Computed values

compound	symmetry	theory	remark	density [g/cm³]
monoclinic Au6ZnSn	No. 12	r2SCAN meta-GGA	elastically unstable	15.4
orthorhombic Tb2Co2Al	No. 71	r2SCAN meta-GGA	-	8.19